Calculated properties

cubic HfNb₃CN₃ (Pm3̄m) by DFT (PBEsol) -> electronic DOS in a window of about ±0.2 eV centered on the Fermi energy 0.456 states/eV per atom, Hill shear modulus 170.8 GPa, E_Hill 435.2 GPa, elastic constant C11 670.9 GPa, elastic constant C12 145.1 GPa, elastic constant C44 127.2 GPa
tetragonal Sr₂Co₂OSe₂F₂ (I4/mmm), P = 12 GPa by r²SCAN-L (remark: doubtful) -> electronic DOS in a window of about ±0.2 eV centered on the Fermi energy 0.282 states/eV per atom
CdMoN2 (P63mc), -0.5% uniaxial strain along [0001] by v2-sregTM -> electronic DOS in a window of about ±0.2 eV centered on the Fermi energy 0.145 states/eV per atom
orthorhombic Pt₅GeSi₃ (Amm2) by HSE06 hybrid DFT -> electronic DOS in a window of about ±0.2 eV centered on the Fermi energy 0.280 states/eV per atom